Calculated properties

Task: estimate the DFT-HSE06 result for CaFe5Si3 in Cmcm.
Answer: computed band gap 0.0 eV